SnV (I4/mmm, #139) | r²SCAN | net magnetization: 0.00 μB per atom
Ga2MgGeN4 (I-42m, #121) | HSE06 | net magnetization: 0.00 μB per atom
CoOs3Sc2 (R-3m, #166) | optB88-vdW | net magnetization: 0.07 μB per atom
titanium oxybromide (TiOBr) (Pmmn, #59) | BLYP (remark: it relaxed far from the starting structure; in its own antiferromagnetic order) | net magnetization: 0.00 μB per atom
Mo2TaO6 (P42nm, #102) | r2SCAN+U | net magnetization: 0.00 μB per atom
Mn6TeO12 (R-3, #148) | r²SCAN | net magnetization: 1.26 μB per atom
C10H8CoN2S2 (C2/c, #15) | r2SCAN+rVV10 | net magnetization: 0.00 μB per atom
portlandite (calcium hydroxide) | optB86b-vdW | net magnetization: 0.00 μB per atom
SnVTa2Se8 (P3m1, #156), uniaxial strain ∥ [11-20]: -2% | LDA | net magnetization: 0.09 μB per atom
VTiZrO6 (P21/c, #14) | r2SCAN+U (remark: the magnetic order is undecided) | net magnetization: 0.11 μB per atom
ScSrSi (P4/nmm, #129) | PBEsol | net magnetization: 0.00 μB per atom
Co5Ir (P4/mmm) | OFR2 | net magnetization: 1.37 μB per atom
Al2Co3Si (P-3m1, #164) | LDA | net magnetization: 0.12 μB per atom
TeSe (P4/nmm, #129) | r2SCAN+rVV10 | net magnetization: 0.00 μB per atom
gamma titanium aluminide | r²SCAN | net magnetization: 0.00 μB per atom
MnCoSi2 (P21) | PBEsol | net magnetization: 0.00 μB per atom
Zn3VZr4 (P4/mmm, #123) | r²SCAN | net magnetization: 0.00 μB per atom
FeIrBr6 (P-31c) | r2SCAN+U+rVV10 | net magnetization: 0.00 μB per atom
InMnNb2 (P4/mmm, #123) | r²SCAN | net magnetization: 0.00 μB per atom
AgNa3F6 (P21/c, #14) | r²SCAN | net magnetization: 0.20 μB per atom
BaCs2SiO4 (P21/c, #14) | r²SCAN | net magnetization: 0.00 μB per atom
Co2CaSbN (Cmcm, #63) | r²SCAN | net magnetization: 0.00 μB per atom
Y2CoGe3 (Pmm2) | r²SCAN | net magnetization: 0.00 μB per atom
Ni5Co (P2/m, #10) | r²SCAN | net magnetization: 0.92 μB per atom
LuNiGa2S5 (P3m1) | rev-vdW-DF2 | net magnetization: 0.00 μB per atom
Er2Ir3Ga (R-3m) | r²SCAN | net magnetization: 1.00 μB per atom
Cu2Ag5F12 (C2/m, #12) | r²SCAN | net magnetization: 0.20 μB per atom
ReTaHf (Imma, #74) | r²SCAN | net magnetization: 0.00 μB per atom
cubic perovskite potassium nickel trifluoride | optB88-vdW (remark: in its own antiferromagnetic order) | net magnetization: 0.00 μB per atom
IrCoTa2Zr2Si4 (C222, #21) | LDA | net magnetization: 0.07 μB per atom
RaSn2Se5 (Pbam) | r2SCAN+rVV10 | net magnetization: 0.00 μB per atom
Pd2Pt3Co2 (C2/m, #12), spins antiparallel between neighbouring (010) planes | PBEsol | net magnetization: 0.00 μB per atom